First-principles data

## MgCdZn2Se4 (I-42m), interstitial Li
a hydrogen-like model (on r²SCAN+rVV10's band mass) results
remark: a hydrogen-like estimate
donor ionization energy: 0.03 eV
depth ΔE of the deepest defect level from the closer of E_c and E_v: 0.03 eV

## ordered CuGaTe1.5S0.5 (C2, monoclinic), Mo substitutional on Cu
r²SCAN+rVV10, against HSE06's band edges results
donor ionization energy: 0.56 eV
acceptor level above the VBM: 0.96 eV
depth ΔE of the deepest defect level from the closer of E_c and E_v: 0.56 eV
defect luminescence band maximum: 0.76 eV
classical capture barrier: 0.93 eV

## BiSbTe3 (P2/m, monoclinic), interstitial Cu atom
a hydrogen-like model (on r²SCAN+rVV10's band mass) results
remark: a hydrogen-like estimate
donor ionization energy: 0.00 eV
depth ΔE of the deepest defect level from the closer of E_c and E_v: 0.00 eV

## In2TeSe4 (I4/m, tetragonal), P substitutional on Se
r²SCAN+rVV10, against HSE06's band edges results
donor ionization energy: 1.47 eV
acceptor level above the VBM: 0.60 eV
depth ΔE of the deepest defect level from the closer of E_c and E_v: 0.60 eV

## SrO (P63/mmc), N on O's site
r²SCAN, against HSE06's band edges results
donor ionization energy: 2.98 eV
acceptor level above the VBM: 2.57 eV
N defect level depth (deepest level): 1.43 eV

## silver zinc indium selenide AgZnInSe3 (Cm, monoclinic), Ag self-interstitial
a hydrogen-like model (on r²SCAN+rVV10's band mass) results
remark: a hydrogen-like estimate
donor ionization energy: 0.01 eV
depth ΔE of the deepest defect level from the closer of E_c and E_v: 0.01 eV

## FeSi16C15 (Cm, monoclinic), Mn substitutional on Fe
r²SCAN, against HSE06's band edges results
donor ionization energy: 1.09 eV
acceptor level above the VBM: 2.32 eV
depth ΔE of the deepest defect level from the closer of E_c and E_v: 1.35 eV

## 2H-carborundum, interstitial Au atom
r²SCAN, against HSE06's band edges results
donor ionization energy: 1.21 eV
acceptor level above the VBM: 2.52 eV
depth ΔE of the deepest defect level from the closer of E_c and E_v: 1.21 eV